First-principles data

optB86b-vdW run on Ag8SnSe6 (Pmn2_1, orthorhombic) (remark: it relaxed far from the starting structure) finished: formation energy = -0.10 eV/atom; vs observed: formation enthalpy = -320.4 kJ/mol (298 K, EMF)
r2SCAN run on HfCu4Si2 (P42/mnm) finished: formation energy = -0.33 eV/atom